CrTiO3 (#1) by r2SCAN+U => electron DOS mass mde 11 m_e, effective density of states in the conduction band at 300 K 9e+20 cm⁻³, separation between the lowest conduction band and the next one of the same spin 0.06 eV, hole effective mass mh* 9.7 m_e, hole DOS effective mass 15 m_e, effective density of states in the valence band at 300 K 1.4e+21 cm⁻³